First-principles data

Crystal & Symmetry & Method & Magnetic moment [μB per formula unit] \\
\hline
GdGaAl & Pnma, no. 62 & r²SCAN & 7.7 \\